{"compound": "ordered Hg0.125Zn0.875S0.875Se0.125", "space_group": "P3m1", "method": "r²SCAN", "reciprocal of the direction-averaged inverse hole effective mass [m_e]": 0.413, "median optical transition energy [eV]": 6.351}
{"compound": "ordered KAl0.5In0.5O2", "space_group": "P2/m", "method": "DFT-LDA", "remark": "doubtful", "reciprocal of the direction-averaged inverse hole effective mass [m_e]": 1.268}
{"compound": "Si5GeP6", "space_group": "Cm", "method": "HSE06+D3(BJ)", "reciprocal of the direction-averaged inverse hole effective mass [m_e]": 0.303, "highest phonon frequency at q = 0 for the cell used in the calculation [cm-1]": 576.7, "mixing energy relative to SiP and GeP in the R-3m structure [meV atom⁻¹]": 1.726}
{"compound": "C4H4FN3O", "space_group": "P21/c", "system": "at 6 GPa", "method": "rVV10", "remark": "doubtful: the cell isn't fully relaxed", "reciprocal of the direction-averaged inverse hole effective mass [m_e]": 3.975}
{"compound": "SrHfO3", "space_group": "Cmcm", "system": "-1% uniaxial strain along [100]", "method": "GGA-PBEsol", "reciprocal of the direction-averaged inverse hole effective mass [m_e]": 2.342, "strain energy [meV atom⁻¹]": 0.559, "uniaxial stress (+ tensile, − compressive) [GPa]": -0.811}
{"compound": "YAuO2", "space_group": "P63/mmc", "system": "-1.5% uniaxial strain along [11-20]", "method": "GGA-PBEsol", "reciprocal of the direction-averaged inverse hole effective mass [m_e]": 0.734, "strain energy [meV atom⁻¹]": 1.672, "uniaxial stress (+ tensile, − compressive) [GPa]": -2.061}
{"compound": "KZrPO5", "space_group": "C2/c", "method": "r2SCAN+D3(BJ)", "remark": "doubtful", "reciprocal of the direction-averaged inverse hole effective mass [m_e]": 0.829}
{"compound": "BaSn2I6", "space_group": "R-3m", "method": "TASK", "reciprocal of the direction-averaged inverse hole effective mass [m_e]": 1.565}
{"compound": "CsSn2F5", "space_group": "I4/mmm", "method": "r2SCAN+rVV10+SOC", "reciprocal of the direction-averaged inverse hole effective mass [m_e]": 1.036}
{"compound": "YInOSe2", "space_group": "P4/nmm", "method": "GGA-PBEsol", "remark": "doubtful", "reciprocal of the direction-averaged inverse hole effective mass [m_e]": 0.444}
{"compound": "NaCaLuH6", "space_group": "P-6", "system": "+1.6% biaxial strain in the (11-20) plane, other dimensions held", "method": "PBEsol+D3(BJ)", "remark": "doubtful", "reciprocal of the direction-averaged inverse hole effective mass [m_e]": 1.245}
{"compound": "In3Ga3Sb2AsP3", "space_group": "Cm", "method": "HSE", "reciprocal of the direction-averaged inverse hole effective mass [m_e]": 0.160, "mixing energy relative to In3Ga3Sb2P4 and In3Ga3Sb2As4 in the Cm structure [meV atom⁻¹]": 1.020}
{"compound": "BaAu2SnS4", "space_group": "I222", "method": "r²SCAN", "reciprocal of the direction-averaged inverse hole effective mass [m_e]": 0.604}
{"compound": "indium monosulfide", "space_group": "P63/mmc", "system": "at 8 GPa", "method": "DFT-LDA", "reciprocal of the direction-averaged inverse hole effective mass [m_e]": 0.422}
{"compound": "hafnium trisulfide", "space_group": "P21/m", "method": "HSE06+D3(BJ)", "reciprocal of the direction-averaged inverse hole effective mass [m_e]": 0.629}
{"compound": "ordered Cd0.8Zn0.2Se0.4Te0.6", "space_group": "R3m", "method": "r²SCAN", "reciprocal of the direction-averaged inverse hole effective mass [m_e]": 0.269}
{"compound": "chalcopyrite magnesium silicon arsenide", "method": "HSE", "reciprocal of the direction-averaged inverse hole effective mass [m_e]": 0.257}
{"compound": "MgMnCu4Si2S8", "space_group": "Pm", "method": "GGA-PBEsol", "remark": "doubtful", "reciprocal of the direction-averaged inverse hole effective mass [m_e]": 0.685}
{"compound": "SrCaSnPbTe4", "space_group": "P2/m", "system": "+3% uniaxial strain along [010], other dimensions held", "method": "GLLB-SC", "reciprocal of the direction-averaged inverse hole effective mass [m_e]": 0.397}
{"compound": "ordered ZnS0.25Se0.5Te0.25", "space_group": "Pmm2", "method": "DFT-LDA", "reciprocal of the direction-averaged inverse hole effective mass [m_e]": 0.227}
{"compound": "ordered Rb0.2Na0.8I", "space_group": "C2/m", "method": "r2SCAN+D3(BJ)-ATM", "reciprocal of the direction-averaged inverse hole effective mass [m_e]": 0.957}
{"compound": "CsSnFBr2", "space_group": "P21/m", "method": "vdW-DF2", "remark": "doubtful", "reciprocal of the direction-averaged inverse hole effective mass [m_e]": 1.196}
{"compound": "Sr2Sc2O5", "space_group": "P4/mmm", "system": "-3% uniaxial strain along [100], other dimensions held", "method": "mBJ", "reciprocal of the direction-averaged inverse hole effective mass [m_e]": 1.317}
{"compound": "Rb3KPo2", "space_group": "P-4m2", "method": "PBEsol+SOC", "remark": "doubtful", "reciprocal of the direction-averaged inverse hole effective mass [m_e]": 1.789}
{"compound": "chloroform", "space_group": "P63", "system": "at 3 GPa", "method": "optPBE-vdW", "reciprocal of the direction-averaged inverse hole effective mass [m_e]": 3.054}
{"compound": "CaHfN2", "space_group": "P4/nmm", "method": "HLE17", "reciprocal of the direction-averaged inverse hole effective mass [m_e]": 0.726}
{"compound": "Po3TeSe8", "space_group": "C2", "method": "r²SCAN", "reciprocal of the direction-averaged inverse hole effective mass [m_e]": 0.273}
{"compound": "SrPtP6", "space_group": "C2/m", "method": "r²SCAN", "reciprocal of the direction-averaged inverse hole effective mass [m_e]": 0.387}
{"compound": "Al3BN2P2", "space_group": "P-4m2", "method": "PBEsol+D3(BJ)", "remark": "doubtful: the gap is so narrow that the bands may be inverted", "reciprocal of the direction-averaged inverse hole effective mass [m_e]": 0.426}
{"compound": "ordered Ga0.625Al0.375Se0.875S0.125", "space_group": "P3m1", "system": "at 1 GPa", "method": "r²SCAN", "reciprocal of the direction-averaged inverse hole effective mass [m_e]": 0.565}
{"compound": "Sr2ZnO3", "space_group": "Immm", "method": "GGA-PBEsol", "remark": "doubtful: two programs disagree under PBEsol", "reciprocal of the direction-averaged inverse hole effective mass [m_e]": 1.289}
{"compound": "ZrTiPdPtSi2", "space_group": "I212121", "method": "r²SCAN", "reciprocal of the direction-averaged inverse hole effective mass [m_e]": 0.640, "highest phonon frequency at q = 0 for the cell used in the calculation [cm-1]": 346.4, "mixing energy relative to ZrTiPt2Si2 and ZrTiPd2Si2 in the P-4m2 structure [meV atom⁻¹]": 0.636}